Computed values

Q: What does r2SCAN+rVV10 give for KSbO2 (Pbcm, no. 57)?
A: The calculated VBM–CBM gap is 2.95 eV.